First-principles data

- K2Na2SrP2 (potassium sodium strontium phosphide) [R-3m]: r²SCAN+rVV10 computed Kane energy parameter of the lowest vertical band-to-band transition 3.56 eV
- α-GeSe: r²SCAN+D4 computed Kane energy parameter of the lowest vertical band-to-band transition 0.11 eV
- CsCu3O2 [P-3m1]: r2SCAN meta-GGA computed Kane energy parameter of the lowest vertical band-to-band transition 0.45 eV
- Ga4SeS3 [P3m1]: r²SCAN+rVV10 computed Kane energy parameter of the lowest vertical band-to-band transition 2.50 eV
- Cs2SCl5 [P4/mmm]: r²SCAN+rVV10 computed Kane energy parameter of the lowest vertical band-to-band transition 0.04 eV
- delafossite CuGaO2: r²SCAN+rVV10 computed Kane energy parameter of the lowest vertical band-to-band transition 0.00 eV
- Y2O2(O2) [C2/m], gap: HSE06, wavelength: 589, thickness: 500: r²SCAN+rVV10 computed Kane energy parameter of the lowest vertical band-to-band transition 0.06 eV
- ScInOBr2 [Cmcm]: r²SCAN+rVV10 computed Kane energy parameter of the lowest vertical band-to-band transition 2.00 eV
- ZrNCl [R-3m]: r²SCAN+D4 computed Kane energy parameter of the lowest vertical band-to-band transition 0.03 eV, computed absorption onset relative to the band gap 1.03 eV
- Sn2ClF3 [P2_13]: r2SCAN meta-GGA computed Kane energy parameter of the lowest vertical band-to-band transition 2.26 eV
- GaS (gallium sulfide) [R-3m]: r2SCAN meta-GGA computed Kane energy parameter of the lowest vertical band-to-band transition 2.63 eV, computed absorption onset relative to the band gap 0.45 eV